formula  symmetry  functional  density of states effective mass for electrons [m₀]  N_C (300 K) [cm⁻³]  gap to the next-higher conduction band [eV]  m_h [m₀]  density of states effective mass of holes [m₀]  N_V (300 K) [cm⁻³]
Br2IK5O  No. 71  r2SCAN+rVV10  0.39  6.1e+18  1.37  2.0  6.6  4.3e+20